Simulation summary

Task: estimate the PBEsol result for ordered Ba0.2Ca0.8Se (space group C2/m).
Answer: cell volume (20 atoms) 544.2 Å³

Q: What does PET-OMat-S (machine-learned potential) give for Mg4In3Cd intermetallic (space group P4/mmm) (remark: doubtful: it relaxed to a cell whose proportions differ from the given one's by over 8%)?
A: The volume of the conventional unit cell (8 atoms) is 184.9 Å³ and the volume per atom is 23.11 Å³.

Q: What does r²SCAN+D4 give for Li2RbPSeS3 (space group Cm)?
A: The cell volume (Z = 2) is 368.1 Å³ and the volume per atom is 23.01 Å³.

Task: estimate the MACE-MPA-0 (machine-learned potential) result for Ta6NbCo6 intermetallic (space group R-3m).
Answer: unit cell volume (hexagonal axes) 563.3 Å³, number of formula units Z 3 and volume per atom 14.44 Å³